DFT results

Within hybrid DFT (HSE06), the Hf-Al compound Hf₂Al in I4/mcm is found to have a unit cell volume of 246.1 Å³, a number of atoms in the cell of 12 and a volume per atom of 20.51 Å³. the scandium indium nitride ScInN₂ in R-3m was studied in SevenNet-l3i5+D3(BJ) (machine-learned potential), where its unit cell volume (hexagonal axes) equals 144.3 Å³ and its number of formula units Z equals 3. Ti3Hf2C2N3 in Imm2 was studied in DFT (PBE), where its cell volume (Z = 2) equals 216.0 Å³ and its volume per atom equals 10.80 Å³. Within DFT (r2SCAN), Ti6AuAl5 in P2/m is found to have a unit cell volume of 194.5 Å³ and a number of atoms in the cell of 12. Within PBEsol+D3(BJ), C36H30N4 in P-1 is found to have a conventional cell volume (70 atoms) of 637.9 Å³. cubic Laves phase TiCr₂ was studied in DFT (LDA), where its volume of the unit cell equals 302.4 Å³ and its number of atoms in the cell equals 24. Within PET-OMAD-S (machine-learned potential), SnSiC2 in R3m is found to have a volume of the conventional unit cell (hexagonal axes) of 161.6 Å³, a number of formula units Z of 3 and a volume per atom of 13.46 Å³. Within DFT (r2SCAN), the niobium molybdenum nitride NbMo₂N in P4/nmm is found to have a unit-cell volume of 105.7 Å³ and a number of atoms in the cell of 8.